compound; space group; functional; result
Cs2Ta3I5Br4; No. 12; rev-vdW-DF2; "unit-cell volume 2025 Å³; number of atoms in the cell 56; volume per atom 36.16 Å³"
KNiGa4As2; No. 166; DFT-PBEsol; unit-cell volume (hexagonal axes, 24 atoms) 484.8 Å³